Computed values

| formula | space group | case | theory | remark | B_0 [GPa] | expt. |
|---|---|---|---|---|---|---|
| tetragonal scandium tantalum germanide (ScTaGe) | I4/mmm | - | r²SCAN | - | 125 | - |
| CsCl-type TmCd | - | - | vdW-DF-cx | - | 69 | - |
| ordoñezite (ZnSb2O6) | - | - | r²SCAN | - | 195 | - |
| monoclinic MnSiO3 | P21/c | - | RPBE | - | 112 | bulk modulus = 102 GPa (clinopyroxene P21/c) |
| orthorhombic Mg-Pd compound Mg5Pd3 | Cmmm | - | MACE-MPA-0 (machine-learned potential) | - | 70 | - |
| ZrZn2Al | P4/mmm | - | r²SCAN | - | 110 | - |
| tetragonal scandium platinum arsenide (ScPt5As) | P4/mmm | in the unit cell of YPt5As | GGA-PBEsol | - | 169 | - |
| hafnium zirconium oxide (HfZrO4) | P-1 | - | r²SCAN | - | 198 | - |
| tetragonal Zr-Bi compound Zr3Bi | I-4 | - | r²SCAN | - | 101 | - |
| orthorhombic sodium thorium fluoride (Na2ThF6) | Immm | - | GGA-PBEsol | - | 45 | - |
| hexagonal Sc-Ta-Zn compound ScTa2Zn6 | P6/mmm | - | PET-OMat-S (machine-learned potential) | - | 118 | - |
| hexagonal tantalum telluride (TaTe2) | P63/mmc | - | DFT-LDA | - | 44 | - |
| orthorhombic silver selenide (Ag2Se) | P212121 | - | r2SCAN+rVV10 | - | 73 | - |
| hexagonal Ca2Th3BAs3 | P63/mcm | - | r²SCAN | - | 72 | - |
| orthorhombic strontium nickel silicide (SrNi5Si2) | Immm | - | r²SCAN | - | 114 | - |
| orthorhombic nickel palladium silicide (NiPd5Si3) | Amm2 | - | GGA-PBEsol | - | 198 | - |
| triclinic copper tantalum vanadium oxide (CuTaVO6) | P-1 | P-1 ordering, 67% unlike pairs | PET-OMat-S (machine-learned potential) | not the ground state | 93 | - |
| monoclinic mercury zinc arsenide (HgZnAs4) | C2 | - | r2SCAN+rVV10 | - | 44 | - |
| hexagonal CaAs2O6 | P63/mcm | - | r²SCAN | - | 133 | - |
| cubic Hf-Al compound HfAl2 | Fd-3m | - | r²SCAN | - | 128 | - |
| rhombohedral lithium holmium selenide (LiHoSe2) | R-3m | - | r²SCAN | - | 45 | - |
| trigonal Hf-Mo compound Hf2Mo | P-3m1 | - | BEEF-vdW | - | 140 | - |
| metamunirite (NaVO3) | - | - | r2SCAN+rVV10 | - | 43 | - |
| Ga2Al3Sb3As2 | Imm2 | - | GGA-PBEsol | - | 59 | - |
| cubic aluminum sulfide (Al5S8) | F-43m | - | r²SCAN | - | 72 | - |
| hexagonal V4SnC2P | P-6m2 | - | r²SCAN | - | 182 | - |
| tetragonal ruthenium rhodium silicide (RuRh2Si4) | I41/a | - | r²SCAN | - | 205 | - |
| PbFCl-type SrClF | - | - | r2SCAN+D4 | - | 56 | bulk modulus = 61 GPa |
| orthorhombic La-Rh-Pt compound LaRhPt | Imma | - | r²SCAN | - | 153 | - |
| tetragonal manganese cobalt platinum nitride (MnCo2PtN) | P4/mmm | - | r²SCAN | - | 210 | - |
| rhombohedral CaGe2As2 | R-3m | - | r²SCAN | - | 52 | - |
| orthorhombic Sn2Si5C | Cmm2 | - | PET-MAD-S 1.6 (machine-learned potential) | - | 88 | - |